DFT results

[r²SCAN] Co3C in Pnma: net magnetic moment = 3.93 μB per formula unit
[r2SCAN+rVV10] Tl2CaCuCl6 in P4/mmm, No. 123: net magnetic moment = 0.00 μB per formula unit
[r²SCAN] CrPb2 in P6222 (remark: not the ground state): net magnetic moment = 4.34 μB per formula unit
[r2SCAN+rVV10] K12Hg2AsTe5 in R-3m, No. 166: net magnetic moment = 0.00 μB per formula unit
[r2SCANh] ZnAlON in Pmc21, No. 26: net magnetic moment = 0.00 μB per formula unit
[SOGGA] GdSc3In2N6 in P3m1 (remark: another spin order may be lower): net magnetic moment = 7.00 μB per formula unit
[r²SCAN] Eu3H in P63/mcm, No. 193: net magnetic moment = 0.00 μB per formula unit
[r²SCAN] Ti2Co2NiCuInGa in Pmm2, No. 25: net magnetic moment = 2.74 μB per formula unit
[PBEsol] calcite-type ScBO3: net magnetic moment = 0.00 μB per formula unit
[PBE] Ti3Fe9Si4 in Pm-3m, No. 221: net magnetic moment = 4.0 μB per formula unit
[r²SCAN] FeNi12Sb3 in P4/mmm, No. 123: net magnetic moment = 6.02 μB per formula unit
[r²SCAN] Pd9Zn3B in P21/c, No. 14: net magnetic moment = 0.00 μB per formula unit
[r2SCAN+rVV10] hexagonal MnPtGa in P63/mmc, No. 194: net magnetic moment = 4.04 μB per formula unit
[r2SCAN+rVV10] Ba2PdF6 in Cmce, No. 64: net magnetic moment = 0.00 μB per formula unit
[r²SCAN] Sr8Hf3Ge5O24 in P4/m, No. 83: net magnetic moment = 0.00 μB per formula unit
[r²SCAN] Cs2CrOBr5 in I4mm, No. 107 (remark: another spin order may be lower): net magnetic moment = 1.00 μB per formula unit
[PBE] HfVSe4 in P4/mmm, No. 123 (remark: another spin order may be lower): net magnetic moment = 2.01 μB per formula unit
[r2SCAN+rVV10] Cs3Bi2Cl9 in P-3m1, No. 164: net magnetic moment = 0.00 μB per formula unit
[r²SCAN] Na2NiAlF7 in Imma: net magnetic moment = 0.00 μB per formula unit
[r²SCAN] CaCrMnP2 in I-4m2, No. 119 (remark: doubtful: it relaxed to a cell whose proportions differ from the given one's by over 8%; other calculations of this phase find no net moment): net magnetic moment = 4.43 μB per formula unit
[r²SCAN] ZrNbMoN5 in P-1, No. 2: net magnetic moment = 0.00 μB per formula unit
[PBEsol] Np4AsP3 in Im-3m (remark: another spin order may be lower): net magnetic moment = 15.29 μB per formula unit
[PW91] Ta4OsFe2Ir in R-3m, No. 166 (remark: another spin order may be lower): net magnetic moment = 3.54 μB per formula unit
[r²SCAN] CeCoGe2 in Cmcm, No. 63: net magnetic moment = 0.00 μB per formula unit
[PBEsol] ReCuPt4Ga2 in R-3m (remark: doubtful): net magnetic moment = 0.45 μB per formula unit
[r2SCAN+rVV10] AgGa2S3I in Cm, No. 8: net magnetic moment = 0.00 μB per formula unit
[rev-vdW-DF2] GeI2 in R-3m, No. 166: net magnetic moment = 0.00 μB per formula unit
[r²SCAN] Ti7Al6 in R-3m, No. 166: net magnetic moment = 0.39 μB per formula unit
[PBE+U] BaSr2Cr2O6 in I4/mmm, No. 139 (remark: another spin order may be lower): net magnetic moment = 6.00 μB per formula unit
[r²SCAN] YMnC in P42/nnm, No. 134: net magnetic moment = 0.00 μB per formula unit
[r²SCAN] MnFeRuSb in F-43m: net magnetic moment = 0.00 μB per formula unit
[r2SCAN+rVV10] CuGe7As8Te20 in P1, No. 1: net magnetic moment = 0.00 μB per formula unit